DFT results

crystal & space group & functional & colour CIELAB (L*) & colour CIELAB (a*) & colour CIELAB (b*) & colour CIELAB (C*) \\
\hline
NiAuS2 & R-3m, No. 166 & r2SCAN & 68 & -2 & 2 & 3 \\
La3IrAl3Ge2 & P-62m, No. 189 & r2SCAN & 76 & -1 & -2 & 2 \\
BaCaRh2N2 & P-4m2, No. 115 & r2SCAN & 71 & 13 & -2 & 14 \\
La2PtGe2 & C2/m, No. 12 & r2SCAN & 73 & 0.00 & 5 & 5 \\
Cu6Au & R-3m, No. 166 & r2SCAN & 87 & 1 & 7 & 7 \\
Ca2C2At & C2/c, No. 15 & r2SCAN & 43 & -2 & 1 & 3 \\
CaCoRuSi2 & I-4m2, No. 119 & r2SCAN & 73 & 0.00 & 8 & 8 \\
Sr2RhAu & Amm2 & r2SCAN & 77 & 0.00 & 3 & 3 \\